Computed values

1. La5GaAl2 [I4/mcm, no. 140]: r²SCAN bulk modulus (K) 41.9 GPa
2. Sr2CuGe3 [Fmmm, no. 69]: r²SCAN real dielectric function ε1(633 nm) 11, absorptive part ε2 of the complex permittivity for 633 nm light 18